Calculated properties

PBEsol+D3 gives Ga₂Al₃PAs₄ (#44) a volume of the unit cell of 446.7 Å³ and a number of atoms in the cell of 20.
r2SCAN gives Al₉Nb₃Ti₄ (#123) a cell volume V of 258.9 Å³ and a number of formula units Z of 1.
LAK predicts that Sr₂Ba₂SeTe₃ (#65) has a unit cell volume of 648.8 Å³ and a number of formula units Z of 2.
MS2 gives Ba3Zr2S7 (P42/mnm) a unit cell volume of 1285 Å³, a number of formula units Z of 4 and a volume per atom of 26.77 Å³.
SevenNet-0+D3(BJ) (machine-learned potential) predicts that Cu₂CsBr₃ (#63) (remark: doubtful: it relaxed to a cell whose proportions differ from the given one's by over 8%) has a volume of the unit cell of 670.8 Å³ and a number of atoms in the cell of 24.
HSE06 gives Zn₂Ag₂MgSr (#164) a unit cell volume (6 atoms) of 134.5 Å³.
PBEsol predicts that Hf2SeS (Imm2) has a unit-cell volume of 141.4 Å³ and a number of formula units Z of 2.
r2SCANh predicts that SnHgAg₂TeSe₃ (#8) has a unit cell volume of 469.9 Å³ and a number of formula units Z of 2.
r2SCAN predicts that Au₂YLa (#123) has a conventional cell volume (4 atoms) of 99.16 Å³.
r2SCAN predicts that Zr₃ScSb₂ (#107) has a conventional cell volume (12 atoms) of 273.7 Å³.
SCAN gives SnW₃ (#223) a unit cell volume (Z = 2) of 130.2 Å³.
PBEsol gives PdBaGe₂ (#166) a cell volume V (hexagonal axes) of 277.6 Å³, a number of atoms in the cell of 12 and a volume per atom of 23.13 Å³.
PBE predicts that Ni₂LiSi (#225) has a unit-cell volume (Z = 4) of 170.6 Å³.
r2SCAN+U gives SrAg2CuF6 (P21/c) a unit cell volume of 293.4 Å³ and a number of atoms in the cell of 20.
r2SCAN gives LaRuSi3 (I4mm) a conventional cell volume (10 atoms) of 181.2 Å³.
r2SCAN predicts that TaTiSi (#70) has a unit cell volume of 756.5 Å³, a number of atoms in the cell of 48 and a volume per atom of 15.76 Å³.
HISS+SOC gives CuPd₂Sn (#225) a unit cell volume (16 atoms) of 245.2 Å³.
TM gives NiB (#62) a conventional cell volume of 62.94 Å³, a number of formula units Z of 4 and a volume per atom of 7.867 Å³.
r2SCANh gives monoclinic TaBiBa₂O₆ a unit cell volume (Z = 2) of 313.4 Å³ and a volume per atom of 15.67 Å³.
r2SCAN+rVV10 gives Hg₃I (#189) a unit cell volume (4 atoms) of 132.3 Å³.
HSE06 gives AlInN₂ (#156) a unit-cell volume of 51.45 Å³ and a number of formula units Z of 1.
r2SCAN+U gives Ti₄Sr₃BaO₁₂ (#123) a unit-cell volume of 243.2 Å³, a number of atoms in the cell of 20 and a volume per atom of 12.16 Å³.
LAK gives Li2AuGe (F-43m) a cell volume V of 243.1 Å³ and a number of formula units Z of 4.
r2SCAN predicts that Ga₄CuPdSc₂ (#38) has a unit cell volume (16 atoms) of 261.0 Å³.